Simulation summary

[HSE] monoclinic Ga2O3, indium at the gallium position adjacent to nitrogen at the oxygen position (remark: shallow levels aren't counted): lowest stable charge state = -1 e